Within r2SCAN+U, NH5VBP2O9 in P2_1/c is found to have a bulk modulus of 46 GPa.